r2SCAN meta-GGA run on Hf₂MnAl₃ in P6₃/mmc finished: average Bader volume of Hf = 17.1 Å³, average Bader volume of Mn = 18.8 Å³, average Bader volume of Al = 16.2 Å³
r2SCAN meta-GGA run on SrFe₃Si₂ in P6₃/mmc finished: calculated E_gap = 0.00 eV
r2SCAN meta-GGA run on VMoAl in Cmcm finished: N_3d(E_F) of V in states/(eV·V atom) = 0.68, N_4d(E_F) of Mo in states/(eV·Mo atom) = 0.38, N_3p(E_F) of Al in states/(eV·Al atom) = 0.13
r2SCAN meta-GGA run on Hf₂Ni₂Cu₃ in C2/m finished: n(Hf 5d) per atom summed over filled states = 3.2, occupied Hf 5d band centre relative to E_F = -2.70 eV, n(Ni 3d) per atom summed over filled states = 8.9, occupied Ni 3d band centre relative to E_F = -2.27 eV, n(Cu 3d) per atom summed over filled states = 9.7, occupied Cu 3d band centre relative to E_F = -3.37 eV
r2SCAN meta-GGA run on Ra₂TeF₂(100) in I4/mmm, 8.9 Å thick layer finished: mean distance to the closest neighbouring atom = 2.774 angstrom, film thickness (nucleus to nucleus) = 6.784 angstrom, smallest interatomic separation = 2.539 angstrom
r2SCAN meta-GGA run on TiPdAg in P4/nmm (remark: metallic, and in good metals electrons carry most of the heat) finished: B/G ratio = 3.39, longitudinal speed of sound = 4.49 km s⁻¹, transverse sound velocity = 2.07 km s⁻¹, Debye-averaged speed of sound = 2.33 km s⁻¹, T_Debye = 274 K, theoretical minimum κ_L = 0.75 W m-1 K-1
r2SCAN meta-GGA run on Mg2InAl in I4/mmm finished: hyperbolic bandwidth = 0.00 eV, interband ε_2 averaged over 800–2500 nm = 15
PET-OMAD-S (machine-learned potential) run on LiVPd₂ in P4/mmm finished: formation enthalpy = -0.31 eV per atom
r2SCAN meta-GGA run on Hf₂ZrCu₄Si₄ in Immm finished: absolute value of eQV_zz/h at the zirconium nucleus = 11.0 MHz, highest Zr NQR frequency = 3.00 MHz, electric field gradient V_zz at Cu = -1.76 ×10²¹ V/m², quadrupole asymmetry parameter for copper = 0.65, absolute value of eQV_zz/h at the copper nucleus = 9.37 MHz, highest Cu NQR frequency = 5.00 MHz
r2SCAN meta-GGA run on γ-CaP₂O₆ in Cc finished: high-frequency dielectric constant = 2.50, ionic dielectric constant = 3.52, refr. index = 1.58, birefringence = 0.012, sub-gap reflectivity R = 0.051, electronic polarisability = 9.40 Å³ per formula unit [measured: CaP2O6 (amorphous): refractive index = 1.5469 (at 546.06 nm, melt-quenched glass)]
r2SCAN with spin–orbit coupling run on Y₂MnIr₃ in P6₃/mmc finished: Y orbital moment for magnetization along the c axis = -0.003 Bohr magnetons, Mn orbital moment for magnetization along the c axis = 0.013 Bohr magnetons, Ir orbital moment for magnetization along the c axis = -0.012 Bohr magnetons, Y orbital moment for magnetization along [120] = -0.004 Bohr magnetons, Mn orbital moment for magnetization along [120] = 0.070 Bohr magnetons, Ir orbital moment for magnetization along [120] = -0.004 Bohr magnetons
r2SCAN meta-GGA run on NiPd₃Sb₂ in Ibam finished: formation enthalpy = -0.32 eV per atom
r2SCAN meta-GGA run on CaLaAl in P6₃/mmc (remark: metallic, and in good metals electrons carry most of the heat) finished: B/G ratio = 1.38, longitudinal speed of sound = 4.54 km s⁻¹, transverse sound velocity = 2.76 km s⁻¹, Debye-averaged speed of sound = 3.04 km s⁻¹, T_Debye = 291 K, theoretical minimum κ_L = 0.58 W m-1 K-1
HSE06 hybrid DFT run on MgSc₂Au₄In(112̄0) in R3̄m, 11.7 Å thick layer finished: E_vac − E_F = 4.00 eV
r2SCAN meta-GGA run on NiPdGe2 in P21/m finished: plasma frequency ω_p = 4.93 eV, root-mean-square Fermi velocity = 6.17 ×10⁵ m/s, bulk resistivity × electron mean free path = 13.9 ×10⁻¹⁶ Ω m², minimum plasma frequency = 4.56 eV, max. plasma freq. = 5.34 eV, ρλ product along the best axis = 12.6 ×10⁻¹⁶ Ω m²
r2SCAN meta-GGA run on LiAl₂H₇ in C2/c (remark: the crystal is unstable) finished: reaction energy for H₂ evolution = 0.14 eV per molecule